Simulation summary

Ti5RhGa2 (I4/mmm) by r2SCAN → logarithmic volume derivative of the magnetic moment 6.76, bulk modulus B 137 GPa
Ta2Co5ZnB2 (#127) by r2SCAN → logarithmic volume derivative of the magnetic moment 3.03, bulk modulus B 229 GPa
Hf2MoCo (#123) by r2SCAN → logarithmic volume derivative of the magnetic moment 2.24, bulk modulus B 155 GPa
CrAlGe (P3212) by r2SCAN → logarithmic volume derivative of the magnetic moment 1.87, bulk modulus B 79.6 GPa
Cr2Pd3Pt3 (Pmmm) by r2SCAN → logarithmic volume derivative of the magnetic moment 0.63, bulk modulus B 198 GPa
GaTi4S8 (F-43m) by r2SCAN → logarithmic volume derivative of the magnetic moment 1.36, bulk modulus B 69.7 GPa
FeRh5Cu2 (#139) by r2SCAN → logarithmic volume derivative of the magnetic moment 0.80, bulk modulus B 224 GPa
CaYRu4 (#216) by r2SCAN → logarithmic volume derivative of the magnetic moment 3.72
Cu2CrF6 (Pnnm) by r2SCAN+U → logarithmic volume derivative of the magnetic moment 0.02, bulk modulus B 38.5 GPa
SrFe2AsP (#107) by r2SCAN → logarithmic volume derivative of the magnetic moment 0.73, bulk modulus B 61.6 GPa
Zr6FeIn2 (#189) by r2SCAN → logarithmic volume derivative of the magnetic moment 3.25, bulk modulus B 97.3 GPa
LaMgSi (#129) by r2SCAN → logarithmic volume derivative of the magnetic moment 0.65, bulk modulus B 62.0 GPa
BaSr3Ga (#12) by r2SCAN → logarithmic volume derivative of the magnetic moment 0.70, bulk modulus B 15.3 GPa
V7Mo3Cr2 (#139) by r2SCAN → logarithmic volume derivative of the magnetic moment 9.16, bulk modulus B 165 GPa
V2Sb (#139) by r2SCAN → logarithmic volume derivative of the magnetic moment 1.67, bulk modulus B 88.2 GPa
W2Co21B6 (#225) by r2SCAN → logarithmic volume derivative of the magnetic moment 1.60, bulk modulus B 256 GPa
MnCo4Ga5 (#123) by r2SCAN → logarithmic volume derivative of the magnetic moment 1.97, bulk modulus B 153 GPa
TiVCu (#129) by r2SCAN → logarithmic volume derivative of the magnetic moment 7.13, bulk modulus B 122 GPa
CrFePd6 (#123) by r2SCAN → logarithmic volume derivative of the magnetic moment 0.48, bulk modulus B 173 GPa
NbMnB2 (#62) by r2SCAN → logarithmic volume derivative of the magnetic moment 2.78, bulk modulus B 254 GPa
Ti2Co2Ni2GaAl (#115) by r2SCAN → logarithmic volume derivative of the magnetic moment 0.42, bulk modulus B 176 GPa
Ti6Sn2O (#164) by r2SCAN → logarithmic volume derivative of the magnetic moment 7.82, bulk modulus B 131 GPa
Ni8Au (#139) by r2SCAN → logarithmic volume derivative of the magnetic moment 0.63, bulk modulus B 207 GPa
TiCuAl (#74) by r2SCAN → logarithmic volume derivative of the magnetic moment 0.69, bulk modulus B 133 GPa
Rh2FeGe (I4/mmm) by r2SCAN → logarithmic volume derivative of the magnetic moment 0.31, bulk modulus B 221 GPa
TiTa4Nb (#164) by r2SCAN → logarithmic volume derivative of the magnetic moment 14.3, bulk modulus B 174 GPa
MgCo2RuC (#123) by r2SCAN → logarithmic volume derivative of the magnetic moment 1.75, bulk modulus B 186 GPa
InMoO4 (P21/c) by r2SCAN+U → logarithmic volume derivative of the magnetic moment 0.27, bulk modulus B 171 GPa
Sc4CoPd2Zn (R-3m) by r2SCAN → logarithmic volume derivative of the magnetic moment 1.20, bulk modulus B 104 GPa
Ti2V2Zn (#139) by r2SCAN → logarithmic volume derivative of the magnetic moment 6.02, bulk modulus B 109 GPa
Nb5MnRu10B4 (#83) by r2SCAN → logarithmic volume derivative of the magnetic moment 0.87, bulk modulus B 273 GPa
Sc6CuIn2 (#189) by r2SCAN → logarithmic volume derivative of the magnetic moment -0.15, bulk modulus B 70.7 GPa